First-principles data

clinopyroxene CaMnSi2O6, double counting: following, kelvin: 600 / PBEsol+DMFT at 600 K, paramagnetic / paramagnetic DFT+DMFT gap 4.7 eV / maximum persistent local magnetic moment along one axis in the paramagnetic state (DMFT) 4.9 Bohr magnetons / largest instantaneous local magnetic moment along one axis from DMFT 4.87 Bohr magnetons